Simulation summary

With DFT-r2SCAN, we obtain for Pb4SnSe2Te3 (R3m) (-4.5% biaxial strain in the (0001) plane, other dimensions held) a lowest zone-centre optic mode frequency (negative when imaginary) of 37.05 cm⁻¹. With r2SCAN+rVV10, we obtain for the (001) surface of Ba2GeAs2 (P21/c) (ending in Ge over Ba) a direction-averaged surface stress (tensile positive) of 0.3 N/m.